Calculated properties

compound & symmetry & theory & result \\
\hline
CdHg3SeTe3 & Cm & PET-OMat-S+D3(BJ) (machine-learned potential) & unit cell volume 536.8 Å³; number of formula units Z 2 \\
Sr₂MgMoN₄ & I4̄, tetragonal & r2SCAN meta-GGA & unit cell volume (16 atoms) 254.6 Å³; volume per atom 15.91 Å³ \\
CoNiSi₄ & P4/mmm, tetragonal & PET-OMat-S (machine-learned potential) & unit cell volume (Z = 1) 77.64 Å³ \\
CaAu₄Cd₂ & I4/mmm, tetragonal & r2SCAN meta-GGA & unit cell volume (Z = 2) 284.3 Å³; volume per atom 20.31 Å³ \\
Sc₄Sb₃Se & R3̄m, rhombohedral & r2SCAN meta-GGA & unit cell volume (hexagonal axes, 24 atoms) 579.6 Å³ \\
Cu₂In₂S₃Te & C2, monoclinic & r2SCAN meta-GGA & unit cell volume 371.8 Å³; number of formula units Z 2; volume per atom 23.24 Å³ \\
Sr4Te3O & Pm-3m & DFT (PBE) & unit cell volume 275.1 Å³; number of atoms in the cell 8 \\
1T-HfS₂ & P3̄m1, trigonal & r2SCAN+rVV10 & unit cell volume 66.82 Å³; number of formula units Z 1 \\
YNiBC & P4/nmm & DFT-LDA & unit cell volume (8 atoms) 92.04 Å³ \\
CaNiSn & P4/nmm, tetragonal & HISS & unit cell volume (Z = 2) 135.9 Å³ \\
GaVO₂ & R3̄m, rhombohedral & r2SCAN meta-GGA & unit cell volume (hexagonal axes) 134.8 Å³; number of formula units Z 3 \\
NbPd & Pmma, orthorhombic & SevenNet-0 (machine-learned potential) & unit cell volume 66.31 Å³; number of atoms in the cell 4; volume per atom 16.58 Å³ \\